{"formula": "CaZrPd6B", "sg": "P4mm", "xc": "PBE", "calculated energy gap [eV]": 0.00}